{"formula": "CaLa2VO6", "sg": "R-3, rhombohedral", "xc": "PBEsol+SOC", "total magnetic moment [μB/formula unit]": 1.00}